[an independent-particle absorption spectrum (r²SCAN, shifted to HSE06's gap)] calcium magnesium nitride (space group #164), gap: HSE06, wavelength: 405, thickness: 500: calculated absorption onset relative to the band gap = 0.05 eV, refractive index at 405 nm = 2.49, birefringence at 405 nm = 0.133